First-principles data

Crystal & Theory & Energy relative to the competing phase assemblage in the random-phase approximation [meV/atom] \\
\hline
A15 Nb$_{3}$Ga & the RPA on the rivals' mixture (on r²SCAN's orbitals) & 54 \\